{"compound": "Co₂Si(111)", "space_group": "I4/mcm, No. 140", "method": "DFT-r2SCAN", "vacuum work function [eV]": 4.60}
{"compound": "Au₂LaCa₂", "system": "(101) thin film, about 8 Å thick (on the ordered crystal's own axes)", "method": "DFT-PBEsol", "vacuum work function [eV]": 2.95}